First-principles data

Calculations on Li diffusing interstitially in anatase titanium dioxide (q=+1) with HSE06 (remark: this method missed its lab check) yield a migration barrier (in all three dimensions) of 0.59 eV.